Calculations on Fe4RhGa2 (R-3m) with r2SCAN yield a unit cell volume (hexagonal axes, 21 atoms) of 265.7 Å³ and a volume per atom of 12.65 Å³.